DFT results

r2SCAN+rVV10 run on Ge2TeSe (space group R3m) finished: unit cell volume (hexagonal axes) = 313.8 Å³, number of formula units Z = 3
r²SCAN run on tetragonal YCuSe2 (space group P-421m) finished: unit cell volume (Z = 2) = 186.2 Å³
r²SCAN run on In4GeS3 (space group I4/mmm) finished: unit cell volume = 354.0 Å³, number of atoms in the cell = 16
GGA-PBEsol run on CsSc2S3 (space group P-3m1) finished: unit cell volume (Z = 1) = 131.5 Å³
r2SCANh run on tetragonal KGaTe2 (space group I-42d) finished: unit cell volume = 580.5 Å³, number of atoms in the cell = 16
PET-MAD-S 1.6+D3(BJ) (machine-learned potential) run on rhombohedral InAl3Sb4 (space group R3m) finished: unit cell volume (hexagonal axes) = 727.6 Å³, number of formula units Z = 3
r²SCAN run on rhombohedral CaH(BH4) (space group R3) finished: unit cell volume (hexagonal axes, 21 atoms) = 192.8 Å³
PET-OMat-S (machine-learned potential) run on hexagonal Be2Os (space group P63/mmc) finished: unit cell volume (12 atoms) = 116.7 Å³
r²SCAN run on orthorhombic WMoB (space group Cmcm) finished: unit cell volume = 146.5 Å³, number of formula units Z = 4
EAM (force field) run on orthorhombic Fe3Pt4Ni5 (space group Pmmm) finished: unit cell volume (Z = 1) = 143.8 Å³, volume per atom = 11.98 Å³
GGA-PBEsol run on rhombohedral AgCuBr6 (space group R-3) finished: unit cell volume (hexagonal axes) = 618.8 Å³, number of formula units Z = 3
PET-OMat-S (machine-learned potential) run on trigonal Mn2ZnO6 (space group P-31m) finished: unit cell volume (Z = 1) = 92.26 Å³, volume per atom = 10.25 Å³